CaGe0.733Sn0.267 (space group Cmcm), random alloy; r2SCAN; mixing enthalpy 17.4 meV/atom; regular-solution interaction parameter 0.178 eV per shared site; mass density 3.97 g/cm3; deviation from Vegard's law, (V − V$_{Vegard}$)/V$_{Vegard}$ 0.4 %
Cr$_x$Zn$_{1-x}$Pt$_3$ (x = 0.5) (space group #221), random solid solution; r2SCAN; mixing enthalpy -11.9 meV/atom; regular-solution interaction parameter -0.190 eV per shared site; mass density 18.08 g/cm3; deviation from Vegard's law, (V − V$_{Vegard}$)/V$_{Vegard}$ -0.1 %
ZnTe$_{1-x}$Se$_x$ (x = 0.378) (space group #216), random solid solution; r²SCAN+rVV10; mixing enthalpy 17.8 meV/atom; regular-solution interaction parameter 0.152 eV per shared site; mass density 5.61 g/cm3; deviation from Vegard's law, (V − V$_{Vegard}$)/V$_{Vegard}$ -0.1 %
V$_x$Ti$_{1-x}$O$_2$ (x = 0.25) (space group #62), random solid solution; r²SCAN+U; mixing enthalpy 2.8 meV/atom; regular-solution interaction parameter 0.045 eV per shared site; net spin magnetic moment per atom 0.08 Bohr magnetons per atom; mass density 3.96 g/cm3; deviation from Vegard's law, (V − V$_{Vegard}$)/V$_{Vegard}$ 0.4 %
Gd$_2$Si$_{0.625}$Ge$_{0.375}$O$_5$ (space group #14), random solid solution; r2SCAN; mixing enthalpy 4.4 meV/atom; regular-solution interaction parameter 0.150 eV per shared site; net spin magnetic moment per atom 0.00 Bohr magnetons per atom; mass density 6.89 g/cm3; deviation from Vegard's law, (V − V$_{Vegard}$)/V$_{Vegard}$ 0.1 %
Cu$_2$ZnSn$_{0.125}$Ge$_{0.875}$S$_4$ (space group #82), random solid solution; r2SCAN; mixing enthalpy 1.3 meV/atom; regular-solution interaction parameter 0.095 eV per shared site; mass density 4.43 g/cm3; deviation from Vegard's law, (V − V$_{Vegard}$)/V$_{Vegard}$ 0.0 %
Zr$_x$Y$_{1-x}$IrSi (x = 0.5) (space group #62), random solid solution; r2SCAN; mixing enthalpy 25.5 meV/atom; regular-solution interaction parameter 0.306 eV per shared site; mass density 10.15 g/cm3; deviation from Vegard's law, (V − V$_{Vegard}$)/V$_{Vegard}$ -0.2 %
Cu$_2$Cd$_{0.25}$Mn$_{0.75}$GeS$_4$ (space group #31), random solid solution; r2SCAN; mixing enthalpy 1.0 meV/atom; regular-solution interaction parameter 0.043 eV per shared site; net spin magnetic moment per atom 0.00 Bohr magnetons per atom; mass density 4.29 g/cm3; deviation from Vegard's law, (V − V$_{Vegard}$)/V$_{Vegard}$ 0.0 %
Al2.5In1.5C3 (space group R-3m), random alloy; r2SCAN; mixing enthalpy 83.7 meV/atom; regular-solution interaction parameter 0.625 eV per shared site; mass density 4.85 g/cm3; deviation from Vegard's law, (V − V$_{Vegard}$)/V$_{Vegard}$ 1.0 %
Mg$_2$Ge$_{0.971}$C$_{0.029}$ (space group #225), random solid solution; r2SCAN; mixing enthalpy 11.7 meV/atom; regular-solution interaction parameter 1.262 eV per shared site; mass density 3.11 g/cm3; deviation from Vegard's law, (V − V$_{Vegard}$)/V$_{Vegard}$ 0.1 %
LuNi$_x$Co$_{1-x}$O$_3$ (x = 0.25) (space group #62), random solid solution; r²SCAN+U; mixing enthalpy 2.5 meV/atom; regular-solution interaction parameter 0.067 eV per shared site; net spin magnetic moment per atom 0.05 Bohr magnetons per atom; mass density 9.27 g/cm3; deviation from Vegard's law, (V − V$_{Vegard}$)/V$_{Vegard}$ 0.7 %
LaBiSn$_2$O$_7$ (space group #227), random solid solution; r2SCAN (remark: The cell didn't keep the structure that is given, since the atoms of one kind of site moved 0.26 Å together, so its values are those of a distorted form); mixing enthalpy -11.9 meV/atom; regular-solution interaction parameter -0.262 eV per shared site; mass density 7.53 g/cm3; deviation from Vegard's law, (V − V$_{Vegard}$)/V$_{Vegard}$ 1.0 %
MgGe$_x$Si$_{1-x}$As$_2$ (x = 0.75) (space group #122), random solid solution; r2SCAN; mixing enthalpy 0.4 meV/atom; regular-solution interaction parameter 0.009 eV per shared site; mass density 4.02 g/cm3; deviation from Vegard's law, (V − V$_{Vegard}$)/V$_{Vegard}$ 0.0 %
Nb2.5V2.5Se4 (space group I4/m), random alloy; r2SCAN; mixing enthalpy 57.6 meV/atom; regular-solution interaction parameter 0.415 eV per shared site; mass density 6.74 g/cm3; deviation from Vegard's law, (V − V$_{Vegard}$)/V$_{Vegard}$ -1.2 %